Calculated properties

Compound & Symmetry & Functional & Remark & Result \\
\hline
Ca4MnO5 & C2/m & r2SCAN+U & - & conventional cell volume 263.8 Å³; number of formula units Z 2 \\
rhombohedral Na3AuC4N4 & R3c, No. 161 & hybrid DFT (HSE06) & - & unit-cell volume (hexagonal axes) 1213 Å³; number of formula units Z 6 \\
tetragonal Cs9Mn2O2F9 & I4/mmm, No. 139 & r2SCAN+U & - & unit cell volume 1051 Å³; number of formula units Z 2 \\
Ti3GaO6 & R3 & DFT-PBEsol & - & cell volume V (hexagonal axes, Z = 3) 304.6 Å³ \\
cubic CoZr6Br15 & Im-3m, No. 229 & r2SCAN+rVV10 & - & unit cell volume 1214 Å³; number of atoms in the cell 44; volume per atom 27.58 Å³ \\
U2CoC2H & Immm & DFT (r2SCAN) & - & unit cell volume 150.2 Å³; number of atoms in the cell 12; volume per atom 12.52 Å³ \\
hexagonal SnVSe2 & P-6m2, No. 187 & DFT (r2SCAN) & - & unit-cell volume 90.28 Å³; number of formula units Z 1 \\
orthorhombic TaNb3C4 & Imm2, No. 44 & MACE-MPA-0 (machine-learned potential) & - & volume of the unit cell 188.1 Å³; number of formula units Z 2 \\
rhombohedral Ca2LaZn2In2 & R-3m, No. 166 & DFT (r2SCAN) & - & unit cell volume (hexagonal axes, Z = 3) 577.1 Å³ \\
cubic Li & Im-3m, No. 229 & DFT-PBE & doubtful: the k-mesh, or the interpolation on it, may be too coarse & unit cell volume (2 atoms) 40.67 Å³ \\
tetragonal NiNb2O6 & P42/mnm, No. 136 & r2SCAN+U & - & unit cell volume 203.8 Å³; number of atoms in the cell 18; volume per atom 11.32 Å³ \\
rhombohedral Ga4NAs2Sb & R3m, No. 160 & DFT (r2SCAN) & - & unit cell volume (hexagonal axes) 511.0 Å³; number of atoms in the cell 24 \\
monoclinic Ni11IrTa6Te12 & Cm, No. 8 & r2SCAN+rVV10 & - & cell volume (60 atoms) 1195 Å³ \\
rhombohedral Pb6ZnS2Se5 & R3m, No. 160 & DFT (LDA) & - & unit cell volume (hexagonal axes) 1326 Å³; number of atoms in the cell 42 \\
tetragonal Ta5AlSb2 & I4/mcm, No. 140 & r2SCAN+rVV10 & - & unit-cell volume 574.7 Å³; number of atoms in the cell 32 \\
rhombohedral BaIr2Pd & R3m, No. 160 & DFT-PBEsol & - & unit-cell volume (hexagonal axes, 12 atoms) 271.9 Å³; volume per atom 22.66 Å³ \\
tetragonal La3RhTe2 & I4/mmm, No. 139 & r2SCAN+rVV10 & - & conventional cell volume (Z = 2) 382.1 Å³; volume per atom 31.84 Å³ \\
orthorhombic ZrSnTe4 & Cmc21, No. 36 & DFT (r2SCAN) & - & unit cell volume 808.6 Å³; number of atoms in the cell 24 \\
triclinic Mg3ZnGe2Si2O12 & P1, No. 1 & LAK & - & unit cell volume (20 atoms) 216.3 Å³; volume per atom 10.81 Å³ \\
triclinic C2H8Fe2N8O7S4 & P-1, No. 2 & r2SCAN+rVV10 & - & cell volume (Z = 2) 765.7 Å³ \\
monoclinic Ag2Se & P21/c, No. 14 & DFT-PBE & - & unit cell volume 261.4 Å³; number of atoms in the cell 12; volume per atom 21.78 Å³ \\
YCuO3 & Pbcm & DFT-PBEsol & - & volume of the unit cell (20 atoms) 238.3 Å³ \\
Ba2ScSbO6 & Fm-3m & DFT (r2SCAN) & - & volume of the unit cell 555.7 Å³; number of formula units Z 4 \\
orthorhombic Ni2MnO4 & Cmmm, No. 65 & hybrid DFT (HSE06) & - & unit cell volume 141.8 Å³; number of atoms in the cell 14 \\